Within r2SCAN+rVV10, KCaAcCl6 [P-31c] is found to have a mean Bader basin volume (K) of 21.9 Å³, a mean Bader basin volume (Ca) of 13.1 Å³, a mean Bader basin volume (Ac) of 24.9 Å³ and a mean Bader basin volume (Cl) of 37.8 Å³.
BaIn3Ge [I4mm] was studied in r²SCAN, where its mean Bader basin volume (Ba) equals 29.6 Å³, its mean Bader basin volume (In) equals 28.6 Å³ and its mean Bader basin volume (Ge) equals 28.2 Å³.
magnesium wolframate [Pbcn] was studied in r²SCAN, where its mean Bader basin volume (Mg) equals 4.8 Å³, its mean Bader basin volume (W) equals 8.9 Å³ and its mean Bader basin volume (O) equals 13.3 Å³.
half-Heusler ScAuSn [F-43m] was studied in r²SCAN, where its mean Bader basin volume (Sc) equals 12.0 Å³, its mean Bader basin volume (Au) equals 29.0 Å³ and its mean Bader basin volume (Sn) equals 26.6 Å³.
Ni8GaAs2 [Immm] was studied in r²SCAN, where its mean Bader basin volume (Ni) equals 11.0 Å³, its mean Bader basin volume (Ga) equals 11.2 Å³ and its mean Bader basin volume (As) equals 14.3 Å³.
BaCa(BO3)F [Cm] was studied in r²SCAN, where its mean Bader basin volume (Ba) equals 24.8 Å³, its mean Bader basin volume (Ca) equals 11.0 Å³, its mean Bader basin volume (B) equals 1.8 Å³, its mean Bader basin volume (O) equals 16.4 Å³ and its mean Bader basin volume (F) equals 15.6 Å³.
Within r²SCAN, SrYIn2 [P4/mmm] is found to have a mean Bader basin volume (Y) of 20.1 Å³, a mean Bader basin volume (Sr) of 20.0 Å³ and a mean Bader basin volume (In) of 38.8 Å³.
NiCu2Sn4 [C2/m] was studied in r²SCAN, where its mean Bader basin volume (Ni) equals 14.7 Å³, its mean Bader basin volume (Cu) equals 14.0 Å³ and its mean Bader basin volume (Sn) equals 22.4 Å³.
ZrIr5 [Cmmm] was studied in r²SCAN, where its mean Bader basin volume (Zr) equals 10.8 Å³ and its mean Bader basin volume (Ir) equals 16.0 Å³.
Within r²SCAN, La2Pd4GaSb3 [P-4m2] is found to have a mean Bader basin volume (La) of 23.0 Å³, a mean Bader basin volume (Pd) of 21.1 Å³, a mean Bader basin volume (Ga) of 17.4 Å³ and a mean Bader basin volume (Sb) of 23.9 Å³.
Pt5Cu2In [Pbam] was studied in r²SCAN, where its mean Bader basin volume (Pt) equals 17.1 Å³, its mean Bader basin volume (Cu) equals 10.5 Å³ and its mean Bader basin volume (In) equals 13.2 Å³.
CsCuMn2I8 [P-3] was studied in r2SCAN+U+rVV10, where its mean Bader basin volume (Cs) equals 39.6 Å³, its mean Bader basin volume (Cu) equals 12.9 Å³, its mean Bader basin volume (Mn) equals 16.1 Å³ and its mean Bader basin volume (I) equals 44.8 Å³.
Sn2VI6 [C2/m] was studied in r2SCAN+U+rVV10, where its mean Bader basin volume (Sn) equals 24.8 Å³, its mean Bader basin volume (V) equals 14.0 Å³ and its mean Bader basin volume (I) equals 46.6 Å³.
PdPt14Al [Amm2] was studied in r²SCAN, where its mean Bader basin volume (Pd) equals 14.5 Å³, its mean Bader basin volume (Pt) equals 15.9 Å³ and its mean Bader basin volume (Al) equals 5.3 Å³.
Within r²SCAN, Ba5PdAu [C2/c] is found to have a mean Bader basin volume (Ba) of 50.0 Å³, a mean Bader basin volume (Pd) of 47.1 Å³ and a mean Bader basin volume (Au) of 57.3 Å³.
CaRu2Ge2 [Fddd] was studied in r²SCAN, where its mean Bader basin volume (Ca) equals 14.6 Å³, its mean Bader basin volume (Ru) equals 22.1 Å³ and its mean Bader basin volume (Ge) equals 19.2 Å³.